Computed values

Formula, Space group, Theory, Result
zincblende gallium nitride, -, PBEsol, cell volume V (8 atoms) 91.01 Å³; volume per atom 11.38 Å³
ordered SnTe₀.₂₅Se₀.₂₅S₁.₅, "R3m, rhombohedral", PBEsol+D3(BJ), "cell volume V (hexagonal axes, 36 atoms) 844.4 Å³"